First-principles data

With HSE06, we obtain for Cl migration by the interstitial mechanism in Sc2O3 (bixbyite, charge +1) (remark: In earlier runs, with structures that HSE06 relaxed itself, its barrier was 2.03 eV, so r2SCAN's may not suit this or the later methods; this method missed its lab check) an activation energy for 3D migration of 2.18 eV. With HSE06, we obtain for CaGd2BeAl2Si2O12 [I41/acd] a calculated band-gap energy of 5.34 eV. With r2SCAN+rVV10, we obtain for Tl2CaGeCl6 [R-3] an energy above hull (E_hull) of 53 meV per atom, a cohesive energy of 3.48 eV atom⁻¹, a density of 4.33 g/cm³ and a formation energy with SOC of -1.554 eV atom⁻¹. Calculations on C10H13Cl2N3O4 [P-1] with r2SCAN+rVV10 yield an energy above hull (E_hull) of 228 meV per atom, a cohesive energy of 4.65 eV atom⁻¹ and a density of 1.67 g/cm³. With r2SCAN+rVV10, we obtain for PtBi3 [Im-3] a ratio of absorption cross-section to particle volume for a small sphere suspended in water at wavelengths of 400 to 700 nm of 15 μm²/μm³ and a ratio of absorption cross-section to particle volume for a small sphere suspended in water at wavelengths of 700 to 1350 nm of 4.0 μm²/μm³. Calculations on Ni substituting for Si in beta-Sr2SiO4 [P21/c] (1 in 4) with r2SCAN+rVV10 yield a net spin magnetisation per cell of 4 Bohr magnetons and a maximum site-projected spin moment of 2.001 Bohr magnetons. Calculations on MgFeGe [P4/nmm] with r2SCAN yield an imaginary part of the dielectric constant due to interband transitions at 3 eV of 13 and an imaginary part of the dielectric constant due to interband transitions at 5 eV of 8.3. Calculations on an oxygen interstitial in Ca2Ge3O8 [C2/m] with r2SCAN with HSE06 band edges yield a (+2/+1) double donor level above the valence band of 0.65 eV, a (+2/+1) double donor level below the conduction band of 4.41 eV, a (+1/0) donor level above the valence band of 1.43 eV, a (+1/0) donor level below the conduction band of 3.63 eV, a (0/-2) transition level above the valence band of 3.51 eV and a (0/-2) transition level below the conduction band of 1.55 eV. Calculations on a-Al50Ta50 with r2SCAN (remark: a learned potential made the glass; some cells are partly ordered; this method failed its lab check) yield a thermal conductivity at 100 K of 1.50 W/mK, a thermal conductivity at 150 K of 2.11 W/mK, a thermal conductivity at 200 K of 2.70 W/mK, a thermal conductivity at 250 K of 3.29 W/mK, a thermal conductivity at 400 K of 5.11 W/mK and a thermal conductivity at 500 K of 6.38 W/mK. Calculations on Chevrel-phase PuMo6Se8 with HSE06 yield a calculated band-gap energy of 0.00 eV. Calculations on ZrCoB4 [Pbam] with r2SCAN yield an imaginary part of the dielectric constant due to interband transitions at 3 eV of 13 and an imaginary part of the dielectric constant due to interband transitions at 5 eV of 12. Calculations on interstitial H in ScInF4 [C2/c] (in the growth that favours it most) with r2SCAN with HSE06 band edges yield an E_form (EF at midgap) of 1.79 eV. Calculations on TiMoGaC [P-3m1] with r2SCAN (remark: metallic, and in good metals electrons carry most of the heat) yield a K/μ of 1.47, a longitudinal acoustic velocity of 6.97 km s⁻¹, a shear-wave speed cs of 4.16 km s⁻¹, a Debye-averaged speed of sound of 4.61 km s⁻¹, a characteristic Debye temperature Θ of 578 K and a minimal lattice thermal conductivity (k_min) of 1.5 W/mK. With r2SCAN + spin-orbit coupling, we obtain for electron carriers in luzonite-type In0.75Ga0.25As [P-43m] (remark: The undoped crystal's own electrons and holes change the coefficient by 10 μV/K or more up to 10¹⁸ per cm³ at 600 K and up to 10¹⁸ at 900 K, and the second set's often at heavier doping and lower temperature too. Those values hang on the gap, and on giving electrons and holes the same relaxation time. r2SCAN usually makes a gap too narrow. HSE06 gives these bands a gap of 0.48 eV) a peak relaxation-time-normalized power factor at room temperature of 0.48 ×10¹⁰ W/(m K² s), a peak relaxation-time-normalized power factor at 600 K of 1.8 ×10¹⁰ W/(m K² s) and a peak relaxation-time-normalized power factor at 900 K of 4.7 ×10¹⁰ W/(m K² s). With r2SCAN, we obtain for ScInF6 [R-3] (300 K) a median mean free path of heat carriers of 9.2 nm, a κ-weighted median phonon speed of 2.6 km s⁻¹ and a median phonon scattering time for heat-carrying modes of 3.3 ps. With r2SCAN, we obtain for Na3ReO5 [P3_121] a bulk modulus B0 of 50 GPa. With r2SCAN with HSE06 band edges, we obtain for an oxygen interstitial in CsScMo2O8 [P-3m1] a number of unpaired electrons in the +2 charge state of 0.00, a number of unpaired electrons in the +1 charge state of 1, a number of unpaired electrons in the 0 charge state of 0.00, a number of unpaired electrons in the -1 charge state of 1 and a number of unpaired electrons in the -2 charge state of 0.00. With r2SCAN+U, we obtain for LiLa2FeO6 [R-3] a ∂Eg/∂p of 18.3 meV/GPa, a calculated change in band gap per unit volumetric strain of -2.33 eV, a calculated direct band gap deformation potential ∂Eg,dir/∂ln V of -2.51 eV, a fractional change in magnetic moment per fractional change in volume of 0.46 and a bulk modulus under hydrostatic loading of 127 GPa. With r2SCAN with HSE06 band edges, we obtain for a vacant cadmium site in MgCd2ZnO4 [Imma] (lattice site 4a (0 0 0), growth environment most favourable for its incorporation) an E_form (EF at midgap) of 2.09 eV. Calculations on VNi3Pt12 [P4/mmm] with r2SCAN yield a net magnetic moment μ of 0.00 μ_B/atom. With r2SCAN, we obtain for vysotskite (PdS) [P42/m] a calculated band-gap energy of 0.15 eV. In the lab, it shows a band gap of 1.6 eV (approximate, n-type). Calculations on Mg2Ag5Zn5 [C2/m] with r2SCAN yield a real dielectric function ε1(633 nm) of -16 and an absorptive part ε2 of the complex permittivity for 633 nm light of 17. Calculations on Ba2CaAu [Pmmn] ((100)-plane biaxial strain: -2.4%) with r2SCAN yield a density of states N(E) averaged over approximately EF ± 0.2 eV of 1.102 states/eV per atom, a strain energy Es of 4.154 meV per atom and an average in-plane stress (tensile positive) of -0.622 GPa. With PBEsol, we obtain for a (11-20) slab of Cd2SnS2Se [P3m1] (5.9 Å slab) a workfunction of 4.50 eV. With MACE-MPA-0 (machine-learned potential), we obtain for Zn2As2O7 [P-1] a bulk modulus B0 of 97 GPa. With r2SCAN, we obtain for ZrPt2Cu [P4/mmm] an imaginary part of the dielectric constant due to interband transitions at 0.5 eV of 2.4, an imaginary part of the dielectric constant due to interband transitions at 0.75 eV of 8.1, an imaginary part of the dielectric constant due to interband transitions at 1 eV of 9.8, an imaginary part of the dielectric constant due to interband transitions at 1.25 eV of 14, an imaginary part of the dielectric constant due to interband transitions at 1.5 eV of 18 and an imaginary part of the dielectric constant due to interband transitions at 2 eV of 24. Calculations on AcCuOS [P4/nmm] with r2SCAN yield a mh* (ab plane) of 0.89 mₑ and an effective hole mass along the crystallographic c axis of 7.8 mₑ. Calculations on BaSO4 [P4/nmm] with derived from diffusion Monte Carlo on cohesion (with LDA's fixed nodes) and from the RPA on formation and cohesion (on r2SCAN's orbitals) yield an amount by which the random phase approximation underestimates the cohesive energy of 0.31 eV atom⁻¹. Calculations on electron carriers in TiSnO4 [Cm] with r2SCAN + spin-orbit coupling yield an absolute Seebeck coefficient S(T = 600 K) at doping level N = 1e+18 cm⁻³ of -642 uV/K, an absolute Seebeck coefficient S(T = 600 K) at doping level N = 1e+19 cm⁻³ of -444 uV/K, an absolute Seebeck coefficient S(T = 600 K) at doping level N = 1e+20 cm⁻³ of -253 uV/K and an absolute Seebeck coefficient S(T = 600 K) at doping level N = 1e+21 cm⁻³ of -99 uV/K. Calculations on Ta2Ru5As [Pbam] with PBEsol yield a calculated band-gap energy of 0.00 eV. Calculations on RbBiO2 [C2/c] with the Bethe-Salpeter equation (on r2SCAN's bands) yield a lowest singlet exciton binding energy from the Bethe–Salpeter equation of 0.763 eV, an E(first bright exciton) − E(S1) of 451 meV, a splitting between the lowest singlet and the first non-dark singlet of 451 meV, a total oscillator strength of the first bright excitonic transition of 0.14 per nm³, a first bright exciton's oscillator strength in its most strongly absorbed polarisation of 0.4 per nm³ and a singlet–triplet energy gap ΔEST of 249.6 meV. Calculations on CuAg4Sn [C2/m] with AM05 yield a formation energy from the elements of 0.04 eV atom⁻¹.